Calculated properties

[HSE06] Cu1 S3 Sr1 Y1 (space group Cmcm): conventional cell volume = 524.1 Å³, number of formula units Z = 4
[MACE-MPA-0 (machine-learned potential)] Fe1 Pd7 (space group Fm-3m): conventional cell volume = 485.5 Å³, number of formula units Z = 4
[r2SCAN] CsNO3 (space group Pmmn): conventional cell volume = 175.6 Å³, number of atoms in the cell = 10
[r2SCAN] Chevrel-phase LaMo6Se8: conventional cell volume (hexagonal axes, 45 atoms) = 958.5 Å³
[LDA] Fe1 Ni1 (space group P4mm): conventional cell volume = 82.36 Å³, number of formula units Z = 4
[optB86b-vdW] InNbS2 (space group P-6m2): conventional cell volume = 83.00 Å³, number of formula units Z = 1
[PBEsol] C1 Cr2 Ga1 (space group P63/mmc): conventional cell volume (Z = 2) = 86.08 Å³
[SevenNet-l3i5 (machine-learned potential)] Ca3 F2 Sn1 (space group Cmcm): conventional cell volume (24 atoms) = 550.6 Å³
[r2SCAN] MgZnSe2 (space group Pmc21): conventional cell volume (8 atoms) = 196.2 Å³
[HSE06] Al2O3 (space group Cmc21): conventional cell volume = 263.8 Å³, number of atoms in the cell = 20
[HSE06] ZnInGaO4 (space group P2/m): conventional cell volume (14 atoms) = 163.4 Å³
[r2SCAN] As3 B4 Ga1 Sb2 (space group R3m): conventional cell volume (hexagonal axes, 30 atoms) = 540.3 Å³, volume per atom = 18.01 Å³
[r²SCAN+rVV10] Ac1 Lu1 Si1 (space group I4/mmm): conventional cell volume (Z = 4) = 345.6 Å³
[GFN1-xTB (tight binding)] Ga3AlO6 (space group R-3): conventional cell volume (hexagonal axes, 60 atoms) = 620.2 Å³, volume per atom = 10.34 Å³
[r²SCAN+rVV10] C13H16ClN5O3PtS (space group P-1): conventional cell volume = 820.0 Å³, number of atoms in the cell = 80, volume per atom = 10.25 Å³
[PBEsol] In1 Mn3 (space group P-6m2) (remark: doubtful): conventional cell volume = 55.67 Å³, number of formula units Z = 1